Calculated properties

We ran r2SCAN on trigonal Al2SiTe (space group P-3m1, trigonal) and found that its magnetic moment is 0.00 μB per formula unit.